DFT results

SrMo2O4(PO4)2 (space group P21/c) was studied in r2SCAN meta-GGA, where its E_hull equals 0.0 meV atom⁻¹, its cohesive energy of the solid equals 5.62 eV atom⁻¹ and its D_calc equals 3.84 g/cm³.

Hf4Se (space group I-42d) was studied in DFT (PBEsol), where its second-order elastic constant C33 equals 225.0 GPa, its second-order elastic constant C44 equals 43.19 GPa, its polycrystalline Poisson's ratio ν (Hill average) equals 0.311, its polycrystalline longitudinal sound velocity equals 3.906 km/s, its vt (polycrystal) equals 2.047 km/s and its Debye characteristic temperature from elastic data equals 248.6 K.

ZrPd2P2(10-12) (space group P-3m1) was studied in r2SCAN meta-GGA, where its surface energy γ equals 0.86 J/m2.

Within r2SCAN with HSE06 band edges, V_Ga in zinc-blende GaAs (space group F-43m) is found to have an ε(-1/-2) − Ev of 0.53 eV, an Ec − ε(-1/-2) of 0.83 eV, an ε(-2/-3) − Ev of 0.69 eV and an Ec − ε(-2/-3) of 0.66 eV.